At the r²SCAN+rVV10 level, C4Cl4S3 (space group P-1) shows an electron effective mass at 16° from [1−10] of 1.4 m₀, an electron effective mass at 15° from [110] of 9.1 m₀ and an electron effective mass me* at 22° from c of 22 m₀.
According to HSE12s, MgTaZr2 (space group Cmmm) (remark: doubtful: it relaxed to a cell whose proportions differ from the given one's by over 8%) has an electronic density of states near the Fermi level (within about 0.2 eV) of 0.625 states/eV per atom and a ⟨vF⟩ of 3.625 10⁵ m/s.
At the r2SCAN meta-GGA level, Au2Ca8Pd (space group C2/m) shows a C46 of 5.5 GPa.
At the r²SCAN+rVV10 level, MoPd3Si5 (space group P3m1) shows a volume of 16 Å³/atom.
According to r²SCAN+rVV10, a CaZnF4 (101) [I41/a]/CuSbS2 (001) [Pnma] junction has an ideal work of separation of 0.69 J m-2, a shortest interfacial contact distance of 2.29 Å and an interface dipole potential step ΔV of 0.58 eV.
According to r²SCAN+rVV10, Rh(001) on AlF3(01−12) (rhombohedral trifluoride structure) (remark: this method failed a lab check: a work of adhesion's change between two substrates) has an ideal work of separation of 0.51 J m-2, an interfacial work of adhesion (bounded above by 2γ of the metal) of 0.51 J m-2 and an equilibrium contact angle of 147 deg.
According to HSE06 hybrid DFT, InPd2W (space group P4/mmm) has a volume of 16 Å³/atom.
According to HSE06 hybrid DFT, Na3LaO3 (space group R-3) has a volume of 16 Å³/atom.
At the r²SCAN+rVV10 level, a TlAgTe (001) [Pnma]/SnSb2Te4 (0001) [R-3m] junction shows an ideal work of separation of 0.318 J m-2, a shortest interfacial contact distance of 2.90 Å and an interface dipole potential step ΔV of -0.195 eV.
At the r²SCAN+rVV10 shifted to the HSE06 gap level, C12H8FN2O2V (space group P-1) shows a lowest photon energy with direct absorption coefficient α_dir ≥ 1 μm⁻¹ of 3.57 eV, a calculated onset–gap separation (E_onset − E_gap) of 0.10 eV, a lowest photon energy with direct absorption coefficient α_dir ≥ 10 μm⁻¹ of 3.75 eV, a direct absorption coefficient at 589 nm of 0.00 per μm and an ideal PCE at 0.5 μm absorber thickness (direct transitions only) of 1.0 %.
According to HSE06 hybrid DFT, the (31-40) surface of Ba3InCl3F6 (space group P63/m) (ending in 2 Cl over BaCl (out of BaClF6), 2 F (out of BaClF6), Ba, Ba, In, 2 Cl, BaClF4 (out of BaClF6), 6 F (out of BaClF6) and Ba, from the bulk band edges) has a surface ionization potential (IP) of 7.5 eV.
According to r²SCAN+rVV10, C10H10FeN4O10 (space group P-1) has an EFG Vzz (Fe) of 18.0 ×10²¹ V/m² and an iron electric field gradient (EFG) asymmetry parameter of 0.36.
According to r²SCAN+rVV10, an AlAs (110) [F-43m]/Rb2PtS2 (011) [Immm] junction has an ideal work of separation of 0.28 J m-2, a shortest interfacial contact distance of 3.37 Å and an interface dipole potential step ΔV of 1.43 eV.
At the r2SCAN meta-GGA level, KSrAsO4·8H2O (space group I41md) (remark: without LO-TO splitting) shows a highest-frequency Γ mode without LO–TO splitting of 3537 cm-1.
According to r²SCAN+rVV10, Se4Sn3Sr (space group Pm-3m) (remark: without spin-orbit coupling) has a calculated band gap Eg of 0.0 eV.
According to r2SCAN meta-GGA, AgCaMgSr (space group F-43m) has a Fermi-level density of states of 0.88 per eV per atom.
According to r2SCAN meta-GGA, CaIr2Zn5 (space group Immm) has a Fermi-level DOS including spin-orbit effects of 0.35 per eV per atom and an E_coh with spin-orbit coupling of 3.03 eV/atom.
At the r2SCAN meta-GGA level, AlV2 (space group Cmcm) (at a pressure of 9 GPa) shows a lowest zone-center optical phonon frequency (negative if imaginary) of 172.5 cm-1.
At the r2SCAN meta-GGA level, Cu3GaPt12 (space group P4/mmm) shows a distance between the nearest platinum and copper atoms of 2.73 Å, a Pt–Pt nearest-neighbor distance of 2.73 Å and a distance between the nearest platinum and gallium atoms of 2.74 Å.
According to r²SCAN+U, F8Li2Mn3 (space group P-1) has a CBM effective mass of 0.58 m₀.
At the HSE06 + spin-orbit coupling level, mobile electrons in anti-K2NiF4-type Ca4OP2 shows a maximum PF/τ at room temperature of 2.8 ×10¹⁰ W/(m K² s), a maximum PF/τ at 600 K of 7.4 ×10¹⁰ W/(m K² s) and a maximum PF/τ at 900 K of 13 ×10¹⁰ W/(m K² s).
According to r2SCAN meta-GGA, Cs2Ga2O7Sb2 (space group P-3m1) has an electron mass m* in the basal (ab) plane of 0.74 m₀ and an electron effective mass along [001] of 1.6 m₀.
At the r²SCAN+rVV10 level, Na7Al2Sb5 (space group P21/m) shows a C44 of 13.4 GPa, a C55 of 19.5 GPa, a C66 of 19.4 GPa, a C15 of 0.7 GPa, a C25 of -1.7 GPa and a C35 of 0.1 GPa.
At the r2SCAN meta-GGA level, Al2F2O4Sn (space group Pnma) shows a n(O 2p) per atom summed over filled states of 5.1, a VBM-referenced center of mass of the occupied O 2p partial DOS of -2.24 eV, a n(F 2p) per atom summed over filled states of 5.7 and a VBM-referenced center of mass of the occupied F 2p partial DOS of -3.75 eV.